First-principles data

CuGeTe2 (I-42d), type: NaFeO2 by the RPA on a second structure type (on r2SCAN's orbitals) -> RPA relative energy of the α-NaFeO2-type phase -63 meV atom⁻¹, absolute RPA energy difference from the α-NaFeO2-type structure 63 meV atom⁻¹